According to MACE-MPA-0 (machine-learned potential), CuK₄O₂RbS (P4/mmm, #123) has a lowest optical phonon at the zone centre (negative if imaginary) of 35.77 cm⁻¹.
According to PBEsol, HfO₈SiTi₂ (Cmm2, #35) (external pressure of 1.5 GPa) has a lowest optical phonon at the zone centre (negative if imaginary) of -147.6 cm⁻¹.
At the r2SCAN+D3(BJ)-ATM level, AgBr₆Fr₂Lu (Fm3̄m, #225) (+0.75% axial strain in the [110] direction) shows a lowest optical phonon at the zone centre (negative if imaginary) of 23.39 cm⁻¹, a mean electronic relative permittivity of 3.471 and a long-wavelength refractive index (mean over directions) of 1.863.
According to HSE06, ZrFeNiSi2 (I-4m2) has a lowest optical phonon at the zone centre (negative if imaginary) of 163.1 cm⁻¹.